{"formula": "Y2N", "sg": "I41/amd", "xc": "PBEsol", "cell volume (12 atoms) [Å³]": 240.4}
{"formula": "SnTi2Te6", "sg": "C2/m", "xc": "LDA", "cell volume (Z = 2) [Å³]": 494.3}
{"formula": "Mo2N", "sg": "Pnnm", "xc": "PBEsol", "cell volume (Z = 2) [Å³]": 71.40}
{"formula": "Lu4Co7Ge6", "sg": "Im-3m", "xc": "PBE", "cell volume [Å³]": 514.1, "number of formula units Z": 2, "volume per atom [Å³]": 15.12}
{"formula": "Ti2NbN3", "sg": "Immm", "xc": "PBEsol", "cell volume [Å³]": 116.6, "number of formula units Z": 2}
{"formula": "InSbSeTe2", "sg": "Cm", "xc": "PBE+D3(BJ)", "cell volume [Å³]": 582.7, "number of atoms in the cell": 20}
{"formula": "Cu2Sn3", "sg": "P63/mmc", "xc": "r2SCAN", "cell volume (Z = 2) [Å³]": 206.5, "volume per atom [Å³]": 20.65}
{"formula": "FeCoW2O8", "sg": "P2", "xc": "MACE-MPA-0 (machine-learned potential)", "cell volume [Å³]": 142.4, "number of atoms in the cell": 12}
{"formula": "Pd8AgZn2", "sg": "C2/m", "xc": "PBEsol", "cell volume [Å³]": 318.2, "number of atoms in the cell": 22}
{"formula": "PtCu", "sg": "P-6m2", "xc": "SevenNet-l3i5 (machine-learned potential)", "cell volume [Å³]": 28.05, "number of atoms in the cell": 2}
{"formula": "CsCrTe2", "sg": "C2/m", "xc": "PBEsol", "cell volume (8 atoms) [Å³]": 248.8, "volume per atom [Å³]": 31.10}
{"formula": "TiMo5Ge2", "sg": "P-4m2", "xc": "optB88-vdW", "cell volume (8 atoms) [Å³]": 123.1, "volume per atom [Å³]": 15.38}
{"formula": "Sc2VS4Cl2", "sg": "I4/mmm", "xc": "PBE", "cell volume (18 atoms) [Å³]": 514.6, "volume per atom [Å³]": 28.59}
{"formula": "Li10Hf2MoN8", "sg": "P21", "xc": "r2SCAN", "cell volume (Z = 2) [Å³]": 415.4}
{"formula": "Au2Ag", "sg": "Pnma", "xc": "EAM (force field)", "cell volume [Å³]": 201.4, "number of atoms in the cell": 12}
{"formula": "Na3CeI4Br2", "sg": "C2", "xc": "r2SCAN+U", "cell volume [Å³]": 758.6, "number of formula units Z": 2, "volume per atom [Å³]": 37.93}
{"formula": "calcite CaCO3", "sg": "R-3c", "xc": "PBE", "cell volume (hexagonal axes) [Å³]": 380.1, "number of formula units Z": 6, "volume per atom [Å³]": 12.67}
{"formula": "PtAuSb2", "sg": "P-3m1", "xc": "WC", "cell volume (4 atoms) [Å³]": 88.58}
{"formula": "CsNCO", "sg": "R3m", "xc": "MACE-MPA-0 (machine-learned potential)", "cell volume (hexagonal axes) [Å³]": 325.7, "number of atoms in the cell": 12}
{"formula": "Y3GaO", "sg": "Cmcm", "xc": "r2SCAN", "cell volume [Å³]": 423.1, "number of atoms in the cell": 20}
{"formula": "bismoclite (BiOCl)", "xc": "r2SCAN+D4", "cell volume (6 atoms) [Å³]": 112.3, "volume per atom [Å³]": 18.72}
{"formula": "TaVRu2", "sg": "P4/mmm", "xc": "PET-OMat-S (machine-learned potential)", "cell volume [Å³]": 59.19, "number of atoms in the cell": 4}
{"formula": "HgF2", "sg": "Fm-3m", "xc": "optB88-vdW", "cell volume (Z = 4) [Å³]": 176.8, "volume per atom [Å³]": 14.73}
{"formula": "Sr2ZrPbO6", "sg": "Pmm2", "xc": "SevenNet-l3i5 (machine-learned potential)", "cell volume [Å³]": 154.5, "number of formula units Z": 1, "volume per atom [Å³]": 15.45}